Simulation summary

Co3MnNbTe4 in Cm by r²SCAN → conventional cell volume (18 atoms) 395.1 Å³